Calculated properties

## Mn3GeH in Pm-3m
DFT (r2SCAN) results
cell volume V (Z = 1): 56.85 Å³

## CsBaIrH6 in F-43m, #216
hybrid DFT (HSE06) results
cell volume V: 587.1 Å³
number of formula units Z: 4
volume per atom: 16.31 Å³

## Na4TlI3Br2 in C2/m
r2SCAN+rVV10 results
cell volume V (20 atoms): 648.0 Å³

## Ba2AgTe4 in P-4m2, #115
r2SCAN+rVV10 results
cell volume V: 238.0 Å³
number of atoms in the cell: 7

## zinc-blende ZrC
DFT-PBE results
cell volume V: 132.3 Å³
number of formula units Z: 4

## Zr4Ta2C5 in R-3m, #166
DFT (r2SCAN) results
cell volume V (hexagonal axes, Z = 3): 438.2 Å³

## Cr2VWO8 in C2/m
PBE+U results
cell volume V (24 atoms): 253.7 Å³

## Fe2Co21B6 in Fm-3m
DFT-PBE results
cell volume V: 1129 Å³
number of atoms in the cell: 116

## Mg4Ti3N6 in R-3m, #166
DFT (r2SCAN) results
cell volume V (hexagonal axes, Z = 3): 414.2 Å³
volume per atom: 10.62 Å³

## TiIr2Al5 in I4/mmm, #139
HSE12 results
cell volume V: 236.6 Å³
number of formula units Z: 2

## AgAlSiO4 in I-4, #82
SevenNet-0+D3(BJ) (machine-learned potential) results
cell volume V: 190.9 Å³
number of atoms in the cell: 14

## N in Pa-3, #205
vdW-DF3-opt2 results
cell volume V (8 atoms): 161.6 Å³

## BaSr3SbBr5 in Imm2
DFT (r2SCAN) results
cell volume V: 754.4 Å³
number of formula units Z: 2

## In7PAs4Sb2 in R3m, #160
PET-OMat-S (machine-learned potential) results
cell volume V (hexagonal axes): 1305 Å³
number of atoms in the cell: 42

## CaZn2O3 in Immm, #71
MACE-MPA-0 (machine-learned potential) results
cell volume V (Z = 2): 144.1 Å³
volume per atom: 12.01 Å³

## Na3NbF8 in C2/c, #15
DFT (r2SCAN) results
cell volume V: 584.2 Å³
number of atoms in the cell: 48

## Gd3SbO3 in C2/m, #12
DFT-PBE results
cell volume V: 549.1 Å³
number of formula units Z: 4

## ThOs2Si2 in I4/mmm, #139
r2SCAN+rVV10 results
cell volume V: 172.8 Å³
number of atoms in the cell: 10
volume per atom: 17.28 Å³

## SiH3I in Pmn2_1, #31
rVV10 results
cell volume V: 191.3 Å³
number of formula units Z: 2
volume per atom: 19.13 Å³

## Cu8HfTa7O24 in P2, #3
DFT (r2SCAN) results
cell volume V (Z = 1): 553.6 Å³

## RbCr2SbSe2 in P-6m2
r2SCAN+rVV10 results
cell volume V (Z = 1): 142.7 Å³

## CuAu-type MgIn
PET-MAD-S 1.6 (machine-learned potential) results
cell volume V (Z = 1): 44.79 Å³

## BaAlGeH in P3m1, #156
DFT (r2SCAN) results
cell volume V: 86.08 Å³
number of formula units Z: 1
volume per atom: 21.52 Å³

## SrPd6Bi in Cmmm, #65
SevenNet-l3i5 (machine-learned potential) results
cell volume V: 879.1 Å³
number of formula units Z: 6
volume per atom: 18.32 Å³